First-principles data

Ca4 N4 Ti1 (P-1), O_{N}, Wyckoff site 2i, x = 0.12, y = 0.17, z = 0.57 by r2SCAN with HSE06 band edges => zero-phonon line for hole capture in charge state 0 2.24 eV, reorganization energy for hole capture by the q = 0 defect 0.61 eV, ⟨ħω⟩ (h⁺ capture, initial q = 0) 48 meV, lower-bound Huang-Rhys factor for capture of a hole by the defect with charge 0 12.6, emission peak energy for radiative hole capture in charge state 0 1.63 eV